Calculated properties

cubic ordered Ba0.75Sr0.25Te [Pm-3m, cubic] / DFT-LDA / mixing enthalpy with respect to Fm-3m BaTe and Fm-3m SrTe: 17.93 meV atom⁻¹